Within DFT-PBEsol, orthorhombic Ag2HgGeS2Te2 (Fmm2) is found to have a conventional cell volume (32 atoms) of 853.3 Å³ and a volume per atom of 26.66 Å³.

tetragonal Li4NbO4 (I4/m) was studied in PET-MAD-S 1.6 (machine-learned potential), where its unit cell volume (18 atoms) equals 190.6 Å³ and its volume per atom equals 10.59 Å³.

orthorhombic ZrTaSiGe (Pmm2) was studied in DFT-r2SCAN, where its cell volume V (Z = 2) equals 139.2 Å³ and its volume per atom equals 17.40 Å³.

Within DFT-r2SCAN, tetragonal Ta8Au (I4/mmm) is found to have a unit cell volume (Z = 2) of 322.2 Å³.

Within PET-OMat-S (machine-learned potential), monoclinic Ni4GeSi3 (Pm) is found to have a unit cell volume of 99.95 Å³ and a number of formula units Z of 1.

cubic Tl2GeF6 (thallium hexafluorogermanate) (Fm-3m) was studied in DFT-r2SCAN, where its unit cell volume (Z = 4) equals 614.5 Å³ and its volume per atom equals 17.07 Å³.

hexagonal HfN (hafnium mononitride) (P-6m2) was studied in DFT-PBE, where its conventional cell volume equals 24.25 Å³, its number of atoms in the cell equals 2 and its volume per atom equals 12.13 Å³.

Within PET-MAD-S 1.6 (machine-learned potential), monoclinic TiW (P21/m) is found to have a unit cell volume (4 atoms) of 64.88 Å³.

Within DFT-PBEsol, monoclinic TiNbGe2Si2 (C2) is found to have a unit cell volume of 178.6 Å³ and a number of atoms in the cell of 12.

Within DFT-PBEsol, orthorhombic PbS2 (lead(IV) sulfide) (Pnnm) is found to have a unit-cell volume of 163.9 Å³ and a number of formula units Z of 2.

Within BEEF-vdW, α-bismuth is found to have a unit-cell volume (hexagonal axes, 6 atoms) of 233.2 Å³.

Within DFT-PBEsol, monoclinic NiRu3 (C2/m) is found to have a cell volume (Z = 2) of 101.8 Å³ and a volume per atom of 12.73 Å³.

Within r2SCAN+rVV10, CaY2Se2S2 (P2/m) is found to have a conventional cell volume of 186.6 Å³ and a number of formula units Z of 1.

trigonal Ti3Nb3Al2C4 (P3m1) was studied in DFT-PBE, where its unit-cell volume equals 157.8 Å³, its number of atoms in the cell equals 12 and its volume per atom equals 13.15 Å³.

Within DFT-r2SCAN, K2IrOs3O12 (C2) is found to have a volume of the unit cell (Z = 2) of 513.4 Å³ and a volume per atom of 14.26 Å³.

monoclinic Sc5Ga2N7 (C2/m) was studied in MACE-MPA-0 (machine-learned potential), where its cell volume (Z = 2) equals 306.9 Å³ and its volume per atom equals 10.96 Å³.